Simulation summary

1. halite (ClNa): DFT-PBE cell volume V (8 atoms) 185.0 Å³, volume per atom 23.13 Å³
2. Ge$_3$Pb$_4$Si [P3m1, #156]: hybrid DFT (HSE06) cell volume (8 atoms) 249.1 Å³, volume per atom 31.14 Å³
3. Cd3Zn2S2Te3 [Imm2]: hybrid DFT (HSE06) cell volume V (20 atoms) 570.4 Å³, volume per atom 28.52 Å³
4. Ag$_2$Cl$_4$Pd [Cmce, #64]: r2SCAN+rVV10 unit cell volume 639.2 Å³, number of formula units Z 4
5. AsBaFZn [P4/nmm, #129]: PET-MAD-S 1.6 (machine-learned potential) unit cell volume (8 atoms) 171.8 Å³, volume per atom 21.48 Å³
6. Sm2Cd3Sn3 [Pmmm]: r2SCAN+rVV10 unit cell volume 194.7 Å³, number of atoms in the cell 8, volume per atom 24.34 Å³
7. LiCaGe2 [Pnma]: r2SCAN+rVV10 conventional cell volume 331.8 Å³, number of formula units Z 4, volume per atom 20.74 Å³
8. BiI$_3$PbTe [P3m1, #156]: vdW-DF3-opt2 unit-cell volume (6 atoms) 238.3 Å³
9. rhombohedral GeSe [R3m]: r2SCAN+rVV10 unit cell volume (hexagonal axes, 6 atoms) 137.6 Å³
10. AsIn$_4$PSb$_2$ [C2, #5]: DFT (r2SCAN) cell volume (32 atoms) 990.5 Å³
11. Bi$_2$GeS$_4$ [R$\bar{3}$m, #166]: r2SCAN+rVV10 cell volume (hexagonal axes) 509.7 Å³, number of formula units Z 3
12. FN$_3$Ta$_2$ [C2/m, #12]: DFT (r2SCAN) volume of the unit cell 328.6 Å³, number of formula units Z 4
13. Na$_2$O$_{11}$Ta$_4$ [R$\bar{3}$c, #167]: rev-vdW-DF2 conventional cell volume (hexagonal axes, Z = 6) 1238 Å³
14. Hg$_3$MgSTe$_3$ [Amm2, #38]: DFT (r2SCAN) unit cell volume 522.6 Å³, number of formula units Z 2
15. GaI$_3$ [P2$_1$/c, #14]: r2SCAN+D4 conventional cell volume 667.5 Å³, number of atoms in the cell 16, volume per atom 41.72 Å³
16. chalcopyrite BCuS$_2$: DFT (r2SCAN) volume of the conventional unit cell (Z = 4) 225.4 Å³, volume per atom 14.09 Å³
17. AlPtSr$_2$ [R3m, #160]: DFT (r2SCAN) unit cell volume (hexagonal axes, 12 atoms) 408.9 Å³
18. AgCuPdSn [Pmn21]: AM05 unit cell volume (Z = 2) 127.9 Å³
19. half-Heusler YNiBi [F-43m]: r2SCAN+rVV10 cell volume V (12 atoms) 264.7 Å³
20. RbSe$_4$TlY$_2$ [P$\bar{6}$m2, #187]: rMS-RPBEl unit cell volume 248.0 Å³, number of formula units Z 1
21. AsCeNi [P6$_3$/mmc, #194]: SevenNet-0 (machine-learned potential) volume of the conventional unit cell (Z = 2) 116.1 Å³
22. Ba$_2$CuSr$_2$ [P4/mmm, #123]: DFT-PBEsol volume of the unit cell (Z = 1) 234.3 Å³, volume per atom 46.86 Å³
23. AuCoCuSn [P3m1, #156]: hybrid DFT (HSE06) unit cell volume 68.57 Å³, number of atoms in the cell 4
24. ScYZn$_6$ [P4/mmm, #123]: DFT-PBEsol unit cell volume 130.3 Å³, number of atoms in the cell 8